Calculated properties

| crystal | space group | case | functional | remark | result |
|---|---|---|---|---|---|
| alpha-CaSiO$_3$ | C2/c | Ca-site Dy, 4e Wyckoff site, (x, y, z) = (0, 0.0, 0.25) | DFT-HSE06 | 4f levels left out | transition level above valence band (+1/-1) 6.11 eV; transition level below conduction band (+1/-1) 0.43 eV |
| Sr$_2$LaGaO$_5$ | Fmmm | H interstitial defect | r2SCAN with HSE06 band edges | - | transition level above valence band (+1/-1) 3.35 eV; transition level below conduction band (+1/-1) 1.64 eV |
| Be$_4$Te$_3$Se | P-4m2 | Se interstitial | DFT-HSE06 | - | transition level above valence band (0/-2) 2.39 eV; transition level below conduction band (0/-2) 0.24 eV |
| RhF$_3$ | R-3c | H interstitial defect | DFT-HSE06 | - | transition level above valence band (+1/0) 2.36 eV; transition level below conduction band (+1/0) 0.79 eV |
| quartz-type AlAsO$_4$ | - | O-site F, 6c position, (x, y, z) = (0.11, 0.7, 0.28) | DFT-HSE06 | - | transition level above valence band (+1/0) 3.57 eV; transition level below conduction band (+1/0) 2.72 eV; transition level above valence band (0/-1) 3.76 eV; transition level below conduction band (0/-1) 2.52 eV |
| CdAl$_4$As$_4$Se | R3m | Cd monovacancy | DD-RSH-CAM | further charges may be stable | transition level above valence band (+1/-1) 0.14 eV; transition level below conduction band (+1/-1) 2.28 eV; transition level above valence band (-1/-2) 1.22 eV; transition level below conduction band (-1/-2) 1.20 eV |
| amorphous La2Si2O7 | - | Hf on La's site, mean over sites | DFT-r2SCAN | the same calculation in HSE06 failed its lab check; a learned potential made the glass | transition level above valence band (+1/0) 3.99 eV; transition level above valence band (0/-1) 3.56 eV; transition level above valence band (+1/-1) 3.77 eV |
| amorphous Al–Mg–O (28.6 at.% Al, 14.3 at.% Mg and 57.1 at.% O) | - | O-site C, site-to-site average | DFT-r2SCAN | the same calculation in HSE06 failed its lab check; a learned potential made the glass | transition level above valence band (+2/+1) 1.62 eV; transition level above valence band (+1/0) 2.09 eV; transition level above valence band (0/-1) 2.26 eV; transition level above valence band (-1/-2) 3.21 eV; transition level above valence band (+2/0) 1.86 eV; transition level above valence band (+1/-1) 2.18 eV |